At the r2SCAN+SOC level, TlCuTc2O8 in C2/m shows an energy separation of the spin-split valence bands of 0.00 meV, a spin-splitting parameter α of the valence band of 0.00 eV Å, a conduction-electron spin splitting of 0.00 meV and a k-linear conduction-band spin-splitting coefficient of 0.00 eV Å.
According to r²SCAN, Ca2Rh5GaP2 in P4/mbm has a N_3d(EF) of Ca in states/(eV·Ca atom) of 0.072, a N_4d(EF) of Rh in states/(eV·Rh atom) of 0.30, a N_4s(EF) of Ga in states/(eV·Ga atom) of 0.036, a N_4p(EF) of Ga in states/(eV·Ga atom) of 0.22 and a N_3p(EF) of P in states/(eV·P atom) of 0.17.
According to r2SCAN+rVV10, Y4TeSe5 in C2/m has a single-crystal elastic constant C46 of -6.8 GPa.
At the r2SCAN+rVV10 level, ErH2(BH4) in P2_1/m shows a volume per atom of 7.9 Å³/atom.